With r²SCAN, we obtain for CuY2RbS4 (Cmcm, orthorhombic) an energy above hull of 0.0 meV/atom, a cohesive energy of 5.01 eV/atom and a density of 4.04 g/cm³.
With r²SCAN, we obtain for Sr3Cu3P4O16 (P21/c, monoclinic) an energy above hull of 6 meV/atom, a cohesive energy of 5.36 eV/atom and a density of 4.04 g/cm³.
With r²SCAN, we obtain for PtSrP (Pmc21, orthorhombic) an energy above hull of 18 meV/atom, a cohesive energy of 4.86 eV/atom, a density of 7.97 g/cm³ and a formation energy with spin-orbit coupling of -1.224 eV/atom.
Calculations on C24H20N6O2 (P-1, triclinic) with r²SCAN+rVV10 yield an energy above hull of 230 meV/atom, a cohesive energy of 5.17 eV/atom and a density of 1.51 g/cm³.
With r²SCAN, we obtain for ordered Mg0.5Zn0.5S (I-42d, tetragonal) an energy above hull of 27 meV/atom, a cohesive energy of 3.58 eV/atom and a density of 3.03 g/cm³.
With r²SCAN+rVV10, we obtain for Ba6Te3SeS2 (C2/m, monoclinic) an energy above hull of 26 meV/atom, a cohesive energy of 4.72 eV/atom, a density of 4.89 g/cm³ and a formation energy with spin-orbit coupling of -2.243 eV/atom.
Calculations on WBa3O5I2 (Cmcm, orthorhombic) with r²SCAN yield an energy above hull of 0.0 meV/atom, a cohesive energy of 5.53 eV/atom, a density of 5.75 g/cm³ and a formation energy with spin-orbit coupling of -2.718 eV/atom.
With r²SCAN+rVV10, we obtain for C16H14Cu2I2S2 (P-1, triclinic) an energy above hull of 194 meV/atom, a cohesive energy of 4.78 eV/atom, a density of 2.40 g/cm³ and a formation energy with spin-orbit coupling of 0.038 eV/atom.
With r²SCAN+U, we obtain for UNaGeO5 (C2/c, monoclinic) an energy above hull of 0.0 meV/atom and a density of 5.81 g/cm³.
Calculations on AgZn2PuO6 (P1) with r²SCAN+U yield an energy above hull of 137 meV/atom and a density of 7.28 g/cm³.
Calculations on K2SnTe3 (Cmce) with r²SCAN+rVV10 yield an energy above hull of 0.0 meV/atom, a cohesive energy of 2.98 eV/atom, a density of 4.49 g/cm³ and a formation energy with spin-orbit coupling of -0.835 eV/atom.
Calculations on Cd2Cs3F7 (I4/mmm, tetragonal) with r²SCAN yield an energy above hull of 0.0 meV/atom, a cohesive energy of 3.62 eV/atom and a density of 5.29 g/cm³.
With r²SCAN+U, we obtain for WCsF6 (C2/c, monoclinic) an energy above hull of 13 meV/atom and a density of 4.72 g/cm³.
Calculations on ZnPbAgCl5 (C2/c, monoclinic) with r²SCAN+rVV10 yield an energy above hull of 75 meV/atom, a cohesive energy of 2.99 eV/atom, a density of 4.19 g/cm³ and a formation energy with spin-orbit coupling of -1.135 eV/atom.
Calculations on C2H6S2 (P21/c) with r²SCAN+rVV10 yield an energy above hull of 49 meV/atom, a cohesive energy of 3.70 eV/atom and a density of 1.41 g/cm³.
With r²SCAN+rVV10, we obtain for Bi3SCl7 (P3m1, trigonal) an energy above hull of 43 meV/atom, a cohesive energy of 2.89 eV/atom, a density of 4.57 g/cm³ and a formation energy with spin-orbit coupling of -0.968 eV/atom.